Q: What does rev-vdW-DF2 give for monoclinic ordered Al0.125In0.875Se (Cm, no. 8)?
A: The volume of the unit cell (32 atoms) is 940.6 Å³.

Q: What does r²SCAN give for LaTaNbIr2 (I-4m2)?
A: The cell volume V (10 atoms) is 212.6 Å³.